DFT results

Crystal, Space group, Case, Method, Remark, Result
Zn2GeS4, I-4, -, HSE06, -, calculated least direct gap 3.10 eV
NiPt2Zn, Cmmm, -, r2SCAN, -, shear modulus 83.6 GPa; Young's modulus 222 GPa; Poisson ratio 0.33; density 15.7 g/cm³; hydrostatic bulk modulus 213 GPa; universal anisotropy index 0.87
BiSb, C2/m, -, r2SCAN+D4, -, volume 34 Å³ per atom
Pt2Cu3, I4/mmm, -, PET-MAD-S 1.6 (machine-learned potential), -, elastic constant C44 106.5 GPa; Poisson's ratio (Hill average) 0.353; longitudinal speed of sound in a polycrystal 4.200 km/s; transverse speed of sound in a polycrystal 2.004 km/s; elastic Debye temperature 284.4 K
"InxGa1−xAs (x = 0.3125)/GaAs1−xPx (x = 0.5) heterojunction, coherently strained to (001)-oriented GaAs", -, -, HSE06+SOC, -, electron barrier from the first layer into the second 0.574 eV; hole barrier from the first layer into the second 0.282 eV; calculated first layer's gap 0.878 eV; calculated second layer's gap 1.734 eV
Nd3Cu3Sb4, I-43d, -, HSE06, 4f levels left out, calculated band gap 0.5 eV
K3Ca2RuO6, C2/m, -, r2SCAN, -, rms displacement along one axis at 0 K (K) 0.056 Å; rms displacement along one axis at 0 K (Ca) 0.045 Å; rms displacement along one axis at 0 K (Ru) 0.031 Å; rms displacement along one axis at 0 K (O) 0.056 Å
cubic CoS2(100) on top of tetragonal MgAs4(101), -, -, r2SCAN+rVV10, -, shortest distance across 2.39 Å; interface dipole 0.02 eV
Hf2(CN2)N2, P-3m1, "Al replacing Hf, chemical potential limit: equilibrium with host decomposition phases", r2SCAN with HSE06 band edges, -, formation energy with Fermi level at valence band top (charge +1) 2.62 eV; formation energy with Fermi level at valence band top (charge 0) 2.77 eV; formation energy with Fermi level at valence band top (charge -1) 3.13 eV
ZnInAsSe, R3m, -, r2SCAN+rVV10 and r2SCAN, signs depend on the cell's orientation, piezoelectric strain coefficient (d15) 0.1 pC/N; piezoelectric strain coefficient (d22) 0.7 pC/N; piezoelectric strain coefficient (d31) 0.5 pC/N; piezoelectric strain coefficient (d33) -0.4 pC/N
Ba(OH)Br, Pnma, F replacing O, HSE06, -, transition level above valence band (+1/-1) 3.77 eV; transition level below conduction band (+1/-1) 1.98 eV
ordered CdS0.2Te0.8, I-4, +1.12% shear deformation between [001] and [110], r2SCAN, -, lowest optical phonon at the zone centre (negative if imaginary) 41.32 cm⁻¹
amorphous Ge26Sb13As5Se56, -, -, r2SCAN+rVV10, a learned potential made the glass, density 4.69 g/cm³
TlGeRuO6, P312, -, r2SCAN, -, Curie Weiss temperature -321 K
PuHS, P-6m2, -, r2SCAN, -, formation energy -1.6 eV per atom
YbNi2H6, P6/mmm, -, r2SCAN, -, unscreened plasma energy of free electrons 2.34 eV; lowest plasmon 1.75 eV; width of clear window above plasmon 0.00 eV; sunlight absorbed by an opaque piece 60 %; daylight through a 10 nm film 66 %; mean interband ε2 from 800 to 2500 nm 11
ZrPtSn(110), F-43m, "outermost layer ZrPtSn, subsurface ZrPtSn, from the bulk band edges", r2SCAN, -, surface ionization energy 4.6 eV
BiAlO3, Pmc21, -, r2SCAN, -, mean on site force constant (Bi) 206 N/m; mean on site force constant (Al) 312 N/m; mean on site force constant (O) 210 N/m
rock-salt LaSb, Fm-3m, "(111) surface, ending in half a plane of Sb over La", r2SCAN+rVV10, -, outer atoms move out from slab middle (Sb) -0.22 Å
Rb2ZnU3S8, R3m, -, r2SCAN+rVV10, -, volume 32 Å³ per atom
LaY3B24, P4/mmm, -, r2SCAN, -, volume 10 Å³ per atom
Ag5Ni3, P2/m, -, N12, -, calculated band gap 0.0 eV
ScVCo2Sb2, Pmn21, T/K = 600, r2SCAN, -, lattice thermal conductivity 5.3 W/(m K); isotopically pure lattice thermal conductivity 5.3 W/(m K); lattice thermal conductivity in 100 nm grains 3.8 W/(m K); lattice thermal diffusivity 2.2 mm²/s; isochoric heat capacity 2.37 MJ/(m³ K); heat capacity weighted anharmonic linewidth percent of frequency 1.1
RaEuCl4, P4/mmm, -, r2SCAN+rVV10 shifted to the HSE06 gap, -, refractive index at 589 nm (across c) 1.71; refractive index at 589 nm (along c) 1.72